Calculated properties

According to r2SCAN, Ga4 Sc1 Ti2 (space group I4/mmm) has a 3d-projected local density of states at the Fermi level per eV per scandium atom of 0.56, a 3d-projected local density of states at the Fermi level per eV per titanium atom of 1.02, a 4s-projected local density of states at the Fermi level per eV per gallium atom of 0.016 and a 4p-projected local density of states at the Fermi level per eV per gallium atom of 0.17.
According to r2SCAN, HfNiRhZn (space group F-43m) has a 5d-projected local density of states at the Fermi level per eV per hafnium atom of 0.65, a 3d-projected local density of states at the Fermi level per eV per nickel atom of 0.73, a 4d-projected local density of states at the Fermi level per eV per rhodium atom of 0.52 and a 3d-projected local density of states at the Fermi level per eV per zinc atom of 0.011.